Calculated properties

| compound | system | method | remark | E(+/3+) - E_VBM [eV] | E_CBM - E(+/3+) [eV] |
|---|---|---|---|---|---|
| emplectite BiCuS2 | Bi interstitial | r²SCAN+rVV10 with HSE06 band edges | further charges may be stable | 0.69 | 0.60 |